Calculated properties

Calculations on Na5AgTe3 (I-4m2) with PBEsol yield a cell volume V (Z = 2) of 533.9 Å³.
Calculations on In3NP2 (P3m1) with PET-MAD-S 1.6 (machine-learned potential) yield a unit cell volume (6 atoms) of 132.4 Å³.
Calculations on La8 P4 S2 Se1 (C2/m) with PET-OMat-S (machine-learned potential) yield a unit cell volume of 858.4 Å³ and a number of formula units Z of 2.
With PBE, we obtain for defect chalcopyrite ZnGa2Se4 (I-4) a cell volume V (Z = 2) of 350.7 Å³.
Calculations on LiBa2ScPb2 (P-4m2) with r2SCAN yield a unit cell volume (Z = 1) of 203.3 Å³.
Calculations on Cd4Zn2SeS3Te2 (C2) with PET-OMAD-S+D3(BJ) (machine-learned potential) yield a unit cell volume (Z = 2) of 606.7 Å³.
Calculations on C1 Nb1 V1 (P3m1) with PBEsol yield a cell volume V of 36.78 Å³ and a number of atoms in the cell of 3.
Calculations on Ge2 Mg1 Pt4 Sc1 (Amm2) with PBEsol yield a unit cell volume of 258.9 Å³ and a number of atoms in the cell of 16.
With PBEsol, we obtain for Ba1 O6 Ta2 (P4/mmm) a cell volume of 125.8 Å³ and a number of atoms in the cell of 9.
Calculations on Mo2 P4 Ta1 W1 (Amm2) with PBEsol yield a conventional cell volume of 232.5 Å³ and a number of formula units Z of 2.
Calculations on Ag1 F6 Ti1 (P-1) with PBEsol yield a conventional cell volume (8 atoms) of 116.4 Å³.
Calculations on C6H12S2 (P-1) with r2SCAN+D3(BJ) yield a cell volume V (40 atoms) of 397.2 Å³.
Calculations on Hf3 N7 Ti4 (C2/m) with WC yield a conventional cell volume of 290.2 Å³ and a number of atoms in the cell of 28.
With vdW-DF-C09, we obtain for Al3 N4 Y1 (Cm) a unit cell volume of 197.2 Å³ and a number of formula units Z of 2.
Calculations on Mo1 S2 Se2 W1 (P3m1) with PBE+D3(BJ) yield a cell volume V of 110.7 Å³, a number of atoms in the cell of 6 and a volume per atom of 18.45 Å³.
Calculations on Au2 Cu9 Pt1 (P-3m1) with r2SCAN yield a volume of the conventional unit cell (Z = 1) of 153.9 Å³.
With LDA, we obtain for As2 Ga5 P2 Sb1 (Imm2) a volume of the unit cell of 444.1 Å³ and a number of formula units Z of 2.
With WC, we obtain for B1 Ga1 N1 P1 (P3m1) a volume of the conventional unit cell (4 atoms) of 47.61 Å³.
With r2SCANh, we obtain for Al7 As8 Ga8 In1 P8 (P1) a volume of the conventional unit cell of 696.3 Å³, a number of formula units Z of 1 and a volume per atom of 21.76 Å³.
Calculations on I1 Pd1 Sb1 (Pca2_1) with rev-vdW-DF2 yield a unit cell volume (Z = 4) of 324.4 Å³.
Calculations on La4Ga2O (I4/mmm) with MACE-MPA-0 (machine-learned potential) yield a unit cell volume of 381.6 Å³ and a number of formula units Z of 2.
With r2SCAN, we obtain for Ge1 Si6 Sn1 (Cm) a volume of the conventional unit cell of 352.5 Å³ and a number of atoms in the cell of 16.
With r2SCAN+D3(BJ), we obtain for TiSn2NbSe8 (P3m1) a volume of the conventional unit cell of 289.9 Å³ and a number of atoms in the cell of 12.
Calculations on Cu2 Mg1 O4 Si1 (C2/m) with r2SCAN yield a volume of the conventional unit cell (16 atoms) of 161.9 Å³.
Calculations on Hf2 O8 Si1 Sn1 (I-4m2) with PBEsol yield a unit cell volume (24 atoms) of 286.8 Å³ and a volume per atom of 11.95 Å³.
With PBE, we obtain for N4 Ti1 Y3 (Pm-3m) a unit cell volume of 107.8 Å³ and a number of atoms in the cell of 8.
With r2SCAN, we obtain for Cr1 Mn1 Pt14 (P4/mmm) a unit cell volume (Z = 1) of 241.4 Å³.
With r2SCAN, we obtain for Nb3 Ni2 V1 (Fmm2) a volume of the unit cell (24 atoms) of 359.0 Å³.
Calculations on Ge1 Ta1 (P6_3/mmc) with PBEsol yield a cell volume (4 atoms) of 86.26 Å³.
With r2SCAN, we obtain for Au2 Pt3 Ru2 (Pnma) a cell volume of 430.9 Å³ and a number of formula units Z of 4.
With r2SCAN+rVV10, we obtain for Br2 Hf1 I4 Tl2 (C2/m) a unit cell volume of 655.0 Å³ and a number of formula units Z of 2.
Calculations on Pt1 Se4 Sn1 (P2/m) with r2SCAN+rVV10 yield a unit cell volume of 143.0 Å³, a number of formula units Z of 1 and a volume per atom of 23.83 Å³.